triclinic Pb₂K₆O₅ in P-1 was studied in r2SCAN meta-GGA (remark: without LO-TO splitting), where its top zone-centre optical mode equals 501 cm⁻¹. Within r2SCAN meta-GGA, monoclinic RhMg₅ in C2/m is found to have a 4d orbital population per Rh atom (occupied states) of 9.0 and a Rh 4d-band center vs. E_F (occupied states) of -2.21 eV.